Computed values

According to r²SCAN+U, NpMgNaCl6 in P-31c has an energy above hull of 50 meV/atom and a density of 3.41 g/cm³.
According to DFT (r2SCAN), UCs2As2O9 in Pmmn has an energy above hull of 0.0 meV/atom, a cohesive energy of 4.92 eV/atom, a density of 4.88 g/cm³ and a formation energy with spin-orbit coupling of -2.203 eV/atom.
At the DFT (r2SCAN) level, ZrGaCuSe3 in Cmcm shows an energy above hull of 135 meV/atom, a cohesive energy of 4.22 eV/atom and a density of 5.78 g/cm³.
At the r²SCAN+rVV10 level, MnFr2Po2 in Ibam shows an energy above hull of 0.0 meV/atom, a density of 6.46 g/cm³ and a formation energy with spin-orbit coupling of -0.801 eV/atom.
According to DFT (r2SCAN), Gd2Ge2O7 (gadolinium pyrogermanate) in P1 has an energy above hull of 15 meV/atom, a cohesive energy of 6.01 eV/atom and a density of 6.61 g/cm³. Experimentally, Gd2Ge2O7 (phase not stated) has a density of 6.7 g/cm³.
According to DFT (r2SCAN), SrPbBi2TiNb2O12 in I4mm has an energy above hull of 25 meV/atom, a cohesive energy of 5.68 eV/atom, a density of 7.60 g/cm³ and a formation energy with spin-orbit coupling of -2.414 eV/atom.
According to DFT (r2SCAN), Ge (germanium) has an energy above hull of 0.0 meV/atom, a cohesive energy of 3.88 eV/atom and a density of 5.29 g/cm³. In experiments on Ge (Fd-3m), the cohesive energy is 376.6 kJ/mol (enthalpy of atomization) and the density is 5.32 g/cm³ (α).
At the r²SCAN+rVV10 level, C8H5MnO3 in P21/c shows an energy above hull of 308 meV/atom, a cohesive energy of 5.35 eV/atom and a density of 1.83 g/cm³.
According to r²SCAN+U+rVV10, MnNp2Cl8 in C2/m has an energy above hull of 48 meV/atom, a density of 4.80 g/cm³ and a formation energy with spin-orbit coupling of -2.134 eV/atom.
According to r²SCAN+rVV10, K2As in R-3m has an energy above hull of 21 meV/atom, a cohesive energy of 2.13 eV/atom and a density of 2.58 g/cm³.
At the r²SCAN+rVV10 level, Ge(SO4)2 (germanium(IV) sulfate) in C2/m shows an energy above hull of 91 meV/atom, a cohesive energy of 4.35 eV/atom and a density of 3.25 g/cm³. Experiment gives Ge(SO4)2 (phase not stated) a density of 3.92 g/cm³.
According to r²SCAN+rVV10, NaInBr4 in P212121 has an energy above hull of 35 meV/atom, a cohesive energy of 2.85 eV/atom and a density of 4.04 g/cm³.
At the DFT (r2SCAN) level, K3PrP2O8 in P21/m (remark: 4f levels left out) shows an energy above hull of 0.0 meV/atom and a density of 3.68 g/cm³.
At the r²SCAN+rVV10 level, Fr2S2 in Immm shows an energy above hull of 9 meV/atom, a density of 4.87 g/cm³ and a formation energy with spin-orbit coupling of -1.075 eV/atom.
According to r²SCAN+U, VSrKF6 in P-31c has an energy above hull of 70 meV/atom and a density of 3.12 g/cm³.
At the DFT (r2SCAN) level, PuU3Rb2O12 in R-3m shows an energy above hull of 68 meV/atom, a cohesive energy of 6.19 eV/atom, a density of 6.19 g/cm³ and a formation energy with spin-orbit coupling of -3.175 eV/atom.